Simulation summary

lithium yttrium polyphosphate (LiYP4O12) (No. 15)
functional: r²SCAN
Y 4d PDOS per atom integrated over occupied states: 1.1
VBM-referenced center of mass of the occupied Y 4d partial DOS: -3.20 eV
P 3p PDOS per atom integrated over occupied states: 1.1
VBM-referenced center of mass of the occupied P 3p partial DOS: -5.42 eV
O 2p PDOS per atom integrated over occupied states: 5.0
VBM-referenced center of mass of the occupied O 2p partial DOS: -2.56 eV

Zr3GaN2 (No. 194), C_N, 1 of 12 replaced
functional: r2SCAN+SOC
average DOS within approximately ±0.4 eV of the Fermi level: 0.419 states/eV per atom

TiAlN2 (001) [P4/mmm] [rock salt (100)] on a CuAu3 (100) [Pm-3m] substrate
functional: r2SCAN+rVV10
W_sep: 2.84 J m-2
minimum distance across the interface d_min: 2.37 Å
ΔΦ (TiAlN2 relative to CuAu3): -2.90 eV

CoGe2 (110) [Cmce] on a Li3N (11-20) [P6/mmm] substrate, coincidence cell 2
functional: r2SCAN+rVV10
minimum distance across the interface d_min: 1.81 Å
interfacial dipole energy: 3.04 eV

K2YPaSe4 (No. 10)
functional: r2SCAN+rVV10
N(E_F): 0.39 per eV per atom

Ba3As2S8 (No. 164)
functional: HLE16
optical transition energy (median): 6.506 eV

ilmenite TiSnO3, Nb_Ti
functional: HSE
trap level E_t − E_v (+/0): 1.18 eV
trap depth E_c − E_t (+/0): 0.71 eV
trap level E_t − E_v (0/−): 1.51 eV
trap depth E_c − E_t (0/−): 0.38 eV

Mg3Ag3In2 (No. 59)
functional: r²SCAN
N(E_F): 0.22 per eV per atom